Compound & Symmetry & Method & Result \\
\hline
V2Ni2PtPd & Pmm2 & r²SCAN+SOC & conventional cell volume 76.45 Å³; number of formula units Z 1; volume per atom 12.74 Å³ \\
Ru$_{2}$BiTiO$_{6}$ & R3 & PBEsol & unit cell volume (hexagonal axes) 345.6 Å³; number of formula units Z 3 \\
RhIrMoW & Pmmm & r2SCAN & volume of the unit cell (Z = 1) 58.74 Å³ \\
SnNiCu$_{2}$ & Cmcm & AM05 & unit cell volume (16 atoms) 213.7 Å³ \\
pyrite-type CdS2 & Pa-3 & r²SCAN+rVV10 & unit cell volume 251.6 Å³; number of formula units Z 4 \\
cubic SrF$_{2}$ & - & r2SCAN & unit-cell volume 194.8 Å³; number of atoms in the cell 12 \\
PtHfS$_{3}$Te & P3m1 & rVV10 & unit cell volume (6 atoms) 140.6 Å³ \\
Hf3TiNi2 & Fd-3m & r2SCAN & volume of the unit cell 1629 Å³; number of formula units Z 16 \\
ScBeI & P$\bar{3}$m1 & r²SCAN+rVV10 & unit cell volume (Z = 2) 137.6 Å³ \\
Ni$_{2}$RuCdC & P4/mmm & r2SCAN & volume of the conventional unit cell (5 atoms) 60.02 Å³; volume per atom 12.00 Å³ \\
B$_{5}$PN$_{2}$Sb$_{2}$ & I$\bar{4}$m2 & vdW-DF & conventional cell volume 240.6 Å³; number of formula units Z 2; volume per atom 12.03 Å³ \\
LiMoN2 & P63/mmc & r2SCAN & cell volume (8 atoms) 76.00 Å³; volume per atom 9.500 Å³ \\
Sc3RhO6 & R-3 & r2SCAN & volume of the conventional unit cell (hexagonal axes) 697.2 Å³; number of atoms in the cell 60 \\
Hf6GaSi & P-6m2 & TM & unit cell volume 153.5 Å³; number of formula units Z 1 \\
Al$_{6}$In$_{3}$Zn & P1 & MACE-MPA-0 (machine-learned potential) & unit-cell volume 203.6 Å³; number of atoms in the cell 10 \\
SnAg$_{2}$CuSe$_{4}$ & I$\bar{4}$ & r2SCAN & volume of the conventional unit cell 407.4 Å³; number of atoms in the cell 16 \\
CePtSi & P63/mmc & PBEsol & conventional cell volume 119.1 Å³; number of formula units Z 2 \\
GaZnY & Imm2 & r2SCAN & cell volume (12 atoms) 240.4 Å³ \\
ZrPbO$_{3}$ & Pnma & SevenNet-l3i5 (machine-learned potential) & cell volume V (20 atoms) 291.5 Å³ \\
LuSb2O4Cl & P4/mmm & PBEsol & conventional cell volume (Z = 1) 119.8 Å³; volume per atom 14.97 Å³ \\
chalcopyrite ZnSiP$_{2}$ & - & r2SCAN & volume of the conventional unit cell (16 atoms) 302.7 Å³; volume per atom 18.92 Å³ \\
MgCaBa & I4mm & r2SCAN & cell volume V 253.6 Å³; number of atoms in the cell 6 \\
YGeTaO6 & P312 & r2SCAN & conventional cell volume (9 atoms) 109.7 Å³ \\
AgYSTe & C2/m & PBEsol & volume of the conventional unit cell 394.7 Å³; number of atoms in the cell 16 \\